r2SCAN meta-GGA gives Ti2Sn (I4/mmm) a volume of the unit cell of 110.1 Å³, a number of formula units Z of 2 and a volume per atom of 18.35 Å³.
r2SCAN meta-GGA predicts that La3YIn12 (P4/mmm) has a volume of the unit cell of 424.0 Å³ and a number of formula units Z of 1.